First-principles data

According to r²SCAN with HSE06 band edges, Ni_Ti in lead(II) titanate (C2/c, #15) (Wyckoff 4e, x = 0, y = 0.7, z = 0.25) (remark: further charges may be stable) has a charge-state transition level (0/-1) referenced to the VBM of 1.56 eV, a charge-state transition level (0/-1) under the CBM of 2.29 eV, a charge-state transition level (-1/-2) referenced to the VBM of 1.74 eV, a charge-state transition level (-1/-2) under the CBM of 2.12 eV, a charge-state transition level (-2/-4) referenced to the VBM of 3.49 eV and a charge-state transition level (-2/-4) under the CBM of 0.36 eV. At the r2SCAN meta-GGA level, HfPt5Au2 (I4/mmm, #139) shows a minimum Hf–Pt interatomic distance of 2.79 Å, a smallest platinum–platinum separation d_min of 2.79 Å and a minimum Pt–Au interatomic distance of 2.84 Å. At the r²SCAN+rVV10 level, Rb2ReI4Br2 (C2/m) shows a ΔH_f of -1.0 eV atom⁻¹. According to PET-OMat-S (machine-learned potential), Ni6Au2Sn9Pb3 (Pm, #6) has a ΔH_f of -0.1 eV atom⁻¹. According to r2SCAN meta-GGA, diyttrium trisulfide (Pnma, #62) (absolute temperature 300 K) has an upper cut-off frequency enclosing 50% of the integrated spectral thermal conductivity κ(ω) of 65 cm^-1 and an upper cut-off frequency enclosing 90% of the integrated spectral thermal conductivity κ(ω) of 153 cm^-1. According to HSE06 hybrid DFT, Mg_Nd in BaNdGaO4 (P212121, #19) (remark: 4f levels left out) has a charge-state transition level (+2/+1) referenced to the VBM of 0.53 eV, a charge-state transition level (+2/+1) under the CBM of 4.95 eV, a charge-state transition level (+1/-1) referenced to the VBM of 1.04 eV and a charge-state transition level (+1/-1) under the CBM of 4.43 eV. At the r2SCAN meta-GGA level, Co2Al3 (I4/mmm, #139) shows an unscreened intraband plasma energy of 3.74 eV, a smallest principal value of unscreened ħω_p of 1.46 eV, a position of the lowest plasmon resonance of 19.68 eV, a fraction of incident sunlight absorbed by an opaque specimen of 51 %, a light transmittance τ_v of a 10 nm layer of 25 % and a spectral width of the indefinite-permittivity range of 0.00 eV. At the vdW-DF3-opt1 level, Ba4ZnCd (Cmmm) (-4.5% biaxial strain in the (001) plane) shows an average volume per atom of 39 A^3/atom. At the r2SCAN meta-GGA level, FeIn3 (P42/mnm) (remark: doubtful: a missing or small moment may come from starting with too little spin, or none) shows an average volume per atom of 21 A^3/atom. According to r2SCAN meta-GGA, LaBS3 (Pna21, #33) has an ω_max of 887 cm^-1, a frequency of the uppermost LO branch as q → 0 of 887 cm^-1, a first moment of the normalized phonon density of states of 292 cm^-1, a Debye temperature Θ_D based on the mean phonon frequency ⟨ω⟩ of 561 K, a width of the widest forbidden frequency range between phonon bands of 348 cm^-1 and a zero-point energy of 54.4 meV per atom. At the r2SCAN meta-GGA level, Ra2Mn3Bi2O2 (I4/mmm, #139) shows an abs(m_spin) on Mn (SOC) of 4.20 Bohr magnetons. According to r2SCAN meta-GGA, ZrTcO4 (P2/c, #13) (remark: not an altermagnet) has a degree of spin polarisation of a current flowing in the best direction of 0.00 %, a max. AM spin splitting of 0.00 eV and a mean altermagnetic spin-splitting energy ⟨ΔE⟩ of 0.000 eV. According to PBEsol with the coupling to phonons, LiNiBe4 (F-43m, #216) has an electronic heat capacity coefficient γ_el of 8.23 mJ/(mol K²). According to r2SCAN meta-GGA, the 193Ir Mössbauer spectrum of ScHf5Ir6 (Immm, #71) has a mean isomer shift δ with respect to metallic iridium of 1.07 mm/s. According to r2SCAN meta-GGA, Ca3Ti2O7 (Imm2, #44) has a rigidity modulus of 78.4 GPa, a tensile modulus of 197 GPa, a lateral contraction ratio ν of 0.26, a density of 3.76 g/cc, a hydrostatic bulk modulus of 128 GPa and a universal elastic anisotropy index of 0.38. Measurements on Ca3Ti2O7 (Cmc21) find a density of 3.75 g/cm³ (annealed at 1200 C). At the r²SCAN+U+rVV10 level, Cu3(TeO3)2F2 (C2/m, #12) shows a calculated minimum direct band gap of 1.96 eV and a calculated band gap including spin-orbit coupling of 1.84 eV.